DFT results

| Compound | Space group | Method | Remark | Result |
|---|---|---|---|---|
| HfPtVS6 | P312 | sX-LDA | another spin order may be lower | net magnetic moment per formula unit 1.07 μB |
| Sc2Ru | Fd-3m | PBEsol | - | magnetic moment 0.00 μB/formula unit |
| GdGa3O6 | R3 | MGGAC | another spin order may be lower | total magnetic moment 7.0 μB/formula unit |
| Sc5GeTe4 | I4/m | r2SCAN+rVV10 | - | magnetic moment 0.00 μB/formula unit |
| RbSmO2 | R-3m | r2SCAN+rVV10 | 4f moments left out | total magnetic moment per formula unit 0.00 μB |
| LuCuO2 | R-3m | optB86b-vdW | - | total magnetic moment per formula unit 0.00 μB |
| Na2UO3 | C2/m | vdW-DF2 | - | net magnetic moment per formula unit 2.00 μB |
| Ca2Y2O5 | I4/mmm | r2SCAN | - | total magnetic moment 0.00 μB/formula unit |
| Cu2MnAlO4 | P-3m1 | PBEsol | another spin order may be lower | total spin moment per formula unit 2.0 μB |
| TlSbO3 | R-3 | rev-vdW-DF2 | - | magnetic moment 0.00 μB/formula unit |
| KNaPtO2 | Pmmn | r2SCAN | - | magnetic moment 0.00 μB/formula unit |
| La3Mn4Pb4 | I-42m | PBE | - | magnetic moment per formula unit 0.00 μB |
| Ta5Sn | Cmmm | r2SCAN | - | total magnetic moment 0.00 μB/formula unit |
| NaSc8TaW3C9F6 | Cm | r2SCAN | - | net magnetic moment per formula unit 0.00 μB |
| Pt4Fe4Ga | I4/mmm | HSE06 | another spin order may be lower | net moment per formula unit 13.98 μB |
| K2Mn(SO4)2·2H2O | P-1 | PBEsol | in its own antiferromagnetic order | total spin moment per formula unit 0.00 μB |